{"formula": "ordered Mg0.5Hg0.5GeP2", "sg": "I-4", "case": "-2.4% uniaxial strain along [001]", "xc": "r2SCAN", "remark": "doubtful", "electron band mass [m_e]": 0.15}
{"formula": "ordered K0.5Na0.5CuSe", "sg": "P-3m1", "xc": "PBEsol+D3(BJ)", "electron band mass [m_e]": 0.07}
{"formula": "NaGaS2", "sg": "P-3m1", "xc": "LDA", "electron band mass [m_e]": 0.44}
{"formula": "ordered PbMgSe0.5Te1.5", "sg": "P-4m2", "xc": "MS1", "electron band mass [m_e]": 0.83}
{"formula": "Cd5In2S8", "sg": "I-4m2", "xc": "PBEsol+D3", "electron band mass [m_e]": 0.15}
{"formula": "GaS", "sg": "R-3m", "xc": "vdW-DF", "electron band mass [m_e]": 0.21}
{"formula": "C2H4CdIN5", "sg": "P21/c", "xc": "r²SCAN+rVV10", "electron band mass [m_e]": 0.83}
{"formula": "Cs2Pb(CO3)2", "sg": "R-3m", "xc": "r2SCAN", "electron band mass [m_e]": 0.75}
{"formula": "SrLaAsSe", "sg": "R3m", "xc": "r²SCAN+rVV10", "electron band mass [m_e]": 0.37}
{"formula": "RbZn2I5", "sg": "C2", "xc": "TASK", "electron band mass [m_e]": 0.85}
{"formula": "C14H12F12I2N2", "sg": "P-1", "xc": "HISS", "remark": "doubtful", "electron band mass [m_e]": 4.55}
{"formula": "Cu2CdGeSe2S2", "sg": "C2", "xc": "r2SCAN", "electron band mass [m_e]": 0.11}
{"formula": "CdPuO2(TeO3)2", "sg": "C2/m", "xc": "r²SCAN+rVV10", "electron band mass [m_e]": 8.30}
{"formula": "Cs2NaPuBr6", "sg": "Fm-3m", "xc": "r²SCAN+rVV10", "electron band mass [m_e]": 47.00}
{"formula": "Rb2LiCrO4", "sg": "Fddd", "xc": "r²SCAN+U", "electron band mass [m_e]": 16.00}
{"formula": "In2SBr", "sg": "C2/m", "xc": "r²SCAN+rVV10", "electron band mass [m_e]": 0.39}